formula	symmetry	functional	remark	result
double perovskite La2ZnPtO6	-	DFT (r2SCAN)	-	rms displacement along one axis (Pt, 0 K) 2.5 pm; rms displacement along one axis (Pt, 300 K) 5.5 pm
SrSn3Se4	Pm	r²SCAN and r²SCAN+rVV10	signs depend on the cell's orientation	ions' part of the Pockels coefficient (r33) 11.0 pm/V; ions' part of the Pockels coefficient (r11) -4.04 pm/V; ions' part of the Pockels coefficient (r62) -3.10 pm/V; ions' part of the Pockels coefficient (r53) -2.58 pm/V; ions' part of the Pockels coefficient (r31) -2.11 pm/V; ions' part of the Pockels coefficient (r21) -1.63 pm/V